DFT results

Crystal	Symmetry	Case	Functional	Remark	Result	experiment
CuPtW	P4/nmm	-	PBEsol	-	B0 249 GPa	-
Ni5GeSe2	I4/mmm	-	r²SCAN+rVV10	-	maximum spin moment within an atomic sphere 0.27 μ_B	-
C10H14O2	Cc	-	r²SCAN+rVV10	-	electron effective mass for density of states calculations 14 m₀; effective density of states for electrons at T = 300 K 1.3e+21 per cm³; energy of the next conduction band above the lowest one 0.01 eV; hole effective mass 6.4 m₀; hole DOS effective mass 8.3 m₀; valence band effective density of states Nv at 300 K 5.9e+20 per cm³	-
magnesiochromite (magnesium chromite)	-	-	PBEsol	-	maximum local magnetic moment 2.29 μ_B; magnetic polarization J 0.00 T; min(E_non-FM) − EFM -82 meV per magnetic atom	ordered moment 2.63 μB (for Cr, 4.2 K)
Pt4Y2La	Immm	-	r2SCAN	metallic, and in good metals electrons carry most of the heat	bulk-to-shear modulus ratio 4.35; speed of longitudinal sound waves 3.60 km/s; shear wave velocity 1.51 km/s; Debye-averaged speed of sound 1.71 km/s; Debye temp. 180 K; amorphous limit of the lattice thermal conductivity 0.46 W/mK	-
Ga2AlCrO6	R3	at 600 K	r²SCAN+U	-	frequency ω at which the normalized cumulative κL of 100 nm grains reaches 50% 113 1/cm; frequency ω at which the normalized cumulative κL of 100 nm grains reaches 90% 295 1/cm	-
TlRbK2I4	P2/m	-	HSE06	-	computed energy gap 4.28 eV	-
Na6MnTe4	P63mc	-	r²SCAN+rVV10	-	mean Bader charge on sodium atoms 0.84 e; mean Bader charge on manganese atoms 0.88 e; mean Bader charge on tellurium atoms -1.48 e	-
Al3PdCa3Si2	P-62m	-	r2SCAN	-	resistivity–mean free path product along the worst axis 28.7 ×10⁻¹⁶ Ω m²	-
Nb3Cu	Pm-3n	-	r2SCAN	the magnetic order is undecided	net magnetic moment μ 0.13 μB/atom	-
Sr7Mn4O15	P21/c	-	HSE06	-	computed energy gap 3.85 eV	-
a-La0.1818Si0.1818O0.6364	-	O_i center, site-to-site average	HSE06	this method failed its lab check; a learned potential made the glass	effective correlation energy U_eff at q = 0 1.45 eV; effective correlation energy U_eff at q = -1 -0.96 eV	-
GaIn4AsPSb3	Pm	-	PBEsol	-	ΔHf -0.09 eV per atom	-
CaCr3O13P3	P21/m	-	r²SCAN+U	-	ΔHf -2.62 eV per atom	-
BABF (BaAl(BO3)F2)	P-62c	Si_Al center	r²SCAN with HSE06 band edges	further charges may be stable	transition level ε(1+/1-) measured from the VBM 6.45 eV; transition level ε(1+/1-) measured down from the CBM 1.85 eV	-
BaSb7O9	P4/mmm	-	r2SCAN	-	volumetric mass density 6.829 g/cm3; mean NN distance 2.267 Å; cell length a 4.565 Å; c lattice constant 13.23 Å; average Sb-site bond length (first coordination sphere) 2.283 Å	-
Li2Rb2SiO4	P-1	Li_Si center	r²SCAN with HSE06 band edges	further charges may be stable	transition level ε(0/1-) measured from the VBM 1.91 eV; transition level ε(0/1-) measured down from the CBM 3.82 eV; transition level ε(1-/2-) measured from the VBM 3.36 eV; transition level ε(1-/2-) measured down from the CBM 2.37 eV; transition level ε(2-/3-) measured from the VBM 4.11 eV; transition level ε(2-/3-) measured down from the CBM 1.62 eV	-
In4O4I3Br	Cm	-	HSE06+D3(BJ)	-	V/N 22.2 A^3/atom	-
MoZr2	Cmcm	-	r2SCAN	-	intensity reflection coefficient at 450 nm 53 %; intensity reflection coefficient at 550 nm 53 %; intensity reflection coefficient at 633 nm 56 %; intensity reflection coefficient at 650 nm 56 %	-
Ga6ZnCa2	C2/m	-	r2SCAN	-	principal component of the electric field gradient at the calcium site -0.31 ×10²¹ V/m²; EFG asymmetry parameter η at the Ca site 0.98; unsigned quadrupole coupling constant (QCC) of Ca 0.310 MHz; highest Ca NQR frequency 0.060 MHz	-
GaNiTa4	P4/mcc	-	r2SCAN	-	principal component of the electric field gradient at the tantalum site 8.84 ×10²¹ V/m²; EFG asymmetry parameter η at the Ta site 0.09; unsigned quadrupole coupling constant (QCC) of Ta 678 MHz; highest Ta NQR frequency 145 MHz; principal component of the electric field gradient at the nickel site 7.66 ×10²¹ V/m²; EFG asymmetry parameter η at the Ni site 0.00	-
Ga4GeSb2Te	I-42m	holes	HSE06 + spin-orbit coupling	-	Seebeck coefficient (1e+18 cm⁻³ doping, 300 K) 371 μV/K; Seebeck coefficient (1e+19 cm⁻³ doping, 300 K) 200 μV/K; Seebeck coefficient (1e+20 cm⁻³ doping, 300 K) 76 μV/K	-
Sc3TiSn2N2	P3m1	-	PBEsol+DMFT	-	computed energy gap 0.00 eV	-
Al2Pt3Ce	P6/mmm	-	r2SCAN	-	distance to the convex hull 17 meV/atom; cohesive energy 5.86 eV per atom; volumetric mass density 12.01 g/cm3; spin-orbit-corrected formation energy per atom -1.132 eV per atom	-